Calculated properties

CrGe2O6 (Fdd2) by hybrid DFT (HSE06) -> Eg (HSE06) 1.69 eV